Computed values

1. Cs3BaGe2Cl9 (space group P-3m1): r2SCAN+rVV10 shifted to the HSE06 gap refractive index for 589 nm light polarised normal to the c axis 1.99, n_c(589 nm) 1.98
2. C12H40As2Mn3N8S8 (space group P-1): r2SCAN+rVV10 shifted to the HSE06 gap n(589 nm) at 34° from the b axis 1.88, n (λ = 589 nm, E at 52° to c) 1.92, RI at 589 nm (vibration direction 34° from a) 1.95
3. Rb3NpO4(OH)2·3H2O (space group C2/c): r2SCAN shifted to the HSE06 gap RI at 589 nm (vibration direction 7° from a) 1.59, real part of the refractive index for E ∥ b at 589 nm 1.70, refractive index (589 nm, nearly ⊥ ab plane) 1.74
4. monoclinic Na₂Pb₃ThS₆ (space group C2/m, #12): r2SCAN+rVV10 shifted to the HSE06 gap n (E ∥ a, λ = 589 nm) 2.88, real part of the refractive index for E ∥ b at 589 nm 2.88, refractive index at 589 nm normal to the ab plane 3.02
5. rhombohedral Li₄CaP₂ (space group R3̄m, #166): r2SCAN shifted to the HSE06 gap refractive index for 589 nm light polarised normal to the c axis 2.82, n_c(589 nm) 3.05
6. NiC2N2H4S4 (space group P21/c): r2SCAN+rVV10 shifted to the HSE06 gap real part of the refractive index for E ∥ b at 589 nm 1.92, refractive index (589 nm, nearly ⊥ ab plane) 2.14, RI at 589 nm (vibration direction 6° from a) 2.35
7. LiTl3V2Cl9 (space group C2/m): r2SCAN+U shifted to the HSE06 gap RI at 589 nm (vibration direction 38° from a) 1.81, real part of the refractive index for E ∥ b at 589 nm 2.09, n (λ = 589 nm, E at 38° to c) 2.10
8. monoclinic CuBeGaSe₃ (space group Cm, #8): r2SCAN shifted to the HSE06 gap real part of the refractive index for E ∥ b at 589 nm 2.90, RI at 589 nm (vibration direction 51° from a) 2.90, n (λ = 589 nm, E at 25° to c) 2.97
9. KLi2CeCl6 (space group R3): r2SCAN+U shifted to the HSE06 gap refractive index for 589 nm light polarised normal to the c axis 1.64, n_c(589 nm) 1.63
10. monoclinic hafnium pentatelluride (HfTe₅) (space group Cm, #8): r2SCAN shifted to the HSE06 gap + SOC n (E ∥ a, λ = 589 nm) 3.80, real part of the refractive index for E ∥ b at 589 nm 3.42, refractive index at 589 nm normal to the ab plane 3.65
11. hexagonal Nd₃CoAlS₇ (space group P6₃, #173): r2SCAN shifted to the HSE06 gap refractive index for 589 nm light polarised normal to the c axis 2.59, n_c(589 nm) 2.89
12. Cs4MgCdPb2 (space group C2/m): r2SCAN shifted to the HSE06 gap + SOC refractive index (589 nm, nearly ⊥ bc plane) 2.89, n (λ = 589 nm, E at 9° to c) 3.12, real part of the refractive index for E ∥ b at 589 nm 2.44